First-principles data

crystal	space group	theory	result	lab value
tetragonal Sr₂Mg₄Sn₃Ge	P4̄m2	r²SCAN	convex hull distance ΔE_hull 53 meV/atom; atomization energy per atom 2.88 eV atom⁻¹; D(E_F) 0.24 per eV per atom; bare Sommerfeld coefficient 5.7 mJ/(mol K²); D_calc 4.32 g cm⁻³; formation energy with SOC -0.475 eV atom⁻¹	-
ScMgSn2	P4/mmm	r²SCAN	convex hull distance ΔE_hull 62 meV/atom; atomization energy per atom 3.45 eV atom⁻¹; D(E_F) 0.54 per eV per atom; bare Sommerfeld coefficient 5.08 mJ/(mol K²); D_calc 5.61 g cm⁻³; formation energy with SOC -0.387 eV atom⁻¹	-
tetragonal NiPd₂Zn₅	I4/mmm	r²SCAN	convex hull distance ΔE_hull 62 meV/atom; atomization energy per atom 2.87 eV atom⁻¹; D(E_F) 0.36 per eV per atom; bare Sommerfeld coefficient 6.88 mJ/(mol K²); D_calc 9.33 g cm⁻³	-
rock-salt DyP	-	r²SCAN	convex hull distance ΔE_hull 0.0 meV/atom; D(E_F) 0.08 per eV per atom; bare Sommerfeld coefficient 0.38 mJ/(mol K²); D_calc 7.07 g cm⁻³	density 7.107 g/cm³ (X-ray)
tetragonal Sr₂Pd₃AgGa₄	P4̄m2	r²SCAN	convex hull distance ΔE_hull 37 meV/atom; atomization energy per atom 3.65 eV atom⁻¹; D(E_F) 0.49 per eV per atom; bare Sommerfeld coefficient 11.5 mJ/(mol K²); D_calc 7.18 g cm⁻³	-
hexagonal YMn₂Al₉	P6/mmm	r²SCAN	convex hull distance ΔE_hull 125 meV/atom; atomization energy per atom 3.76 eV atom⁻¹; D(E_F) 0.34 per eV per atom; bare Sommerfeld coefficient 9.6 mJ/(mol K²); D_calc 3.74 g cm⁻³	-
tetragonal LaNi₂Cu₄	I4/mmm	r²SCAN	convex hull distance ΔE_hull 102 meV/atom; atomization energy per atom 4.19 eV atom⁻¹; D(E_F) 0.44 per eV per atom; bare Sommerfeld coefficient 7.35 mJ/(mol K²); D_calc 8.61 g cm⁻³	-
orthorhombic Dy₂PdGe₆	Cmce	r²SCAN	convex hull distance ΔE_hull 0.0 meV/atom; D(E_F) 0.18 per eV per atom; bare Sommerfeld coefficient 3.96 mJ/(mol K²); D_calc 8.13 g cm⁻³	-
hexagonal Sc₆CoP₂	P6̄2m	r²SCAN	convex hull distance ΔE_hull 37 meV/atom; atomization energy per atom 4.78 eV atom⁻¹; D(E_F) 0.51 per eV per atom; bare Sommerfeld coefficient 10.89 mJ/(mol K²); D_calc 3.83 g cm⁻³	-
La3ZnO6	Cmc21	r²SCAN	convex hull distance ΔE_hull 89 meV/atom; atomization energy per atom 6.05 eV atom⁻¹; D(E_F) 0.25 per eV per atom; bare Sommerfeld coefficient 5.8 mJ/(mol K²); D_calc 6.02 g cm⁻³	-
CoRhIr6	P4/mmm	r²SCAN	convex hull distance ΔE_hull 27 meV/atom; atomization energy per atom 6.60 eV atom⁻¹; D(E_F) 0.78 per eV per atom; bare Sommerfeld coefficient 14.72 mJ/(mol K²); D_calc 19.77 g cm⁻³; formation energy with SOC 0.002 eV atom⁻¹	-
trigonal K₃AgZn₂F₉	P3̄m1	r²SCAN	convex hull distance ΔE_hull 24 meV/atom; atomization energy per atom 3.63 eV atom⁻¹; D(E_F) 0.16 per eV per atom; bare Sommerfeld coefficient 5.9 mJ/(mol K²); D_calc 4.11 g cm⁻³	-
tetragonal Er₂Fe₃Si₅	P4/mnc	r²SCAN	convex hull distance ΔE_hull 0.0 meV/atom; D(E_F) 0.31 per eV per atom; bare Sommerfeld coefficient 7.4 mJ/(mol K²); D_calc 7.45 g cm⁻³; μ_net without 4f moments 0.00 μB per formula unit	-
tetragonal Ti₂Cd	I4/mmm	r²SCAN	convex hull distance ΔE_hull 0.0 meV/atom; atomization energy per atom 3.56 eV atom⁻¹; D(E_F) 0.56 per eV per atom; bare Sommerfeld coefficient 3.96 mJ/(mol K²); D_calc 6.34 g cm⁻³	-
orthorhombic V₅Ru₃	Cmmm	r²SCAN	convex hull distance ΔE_hull 0.0 meV/atom; atomization energy per atom 5.65 eV atom⁻¹; D(E_F) 0.64 per eV per atom; bare Sommerfeld coefficient 12.16 mJ/(mol K²); D_calc 8.75 g cm⁻³	-
monoclinic Cs₂Ni₂PuS₄	C2/m	r²SCAN	convex hull distance ΔE_hull 39 meV/atom; atomization energy per atom 4.14 eV atom⁻¹; D(E_F) 0.34 per eV per atom; bare Sommerfeld coefficient 7.11 mJ/(mol K²); D_calc 5.58 g cm⁻³; formation energy with SOC -1.279 eV atom⁻¹	-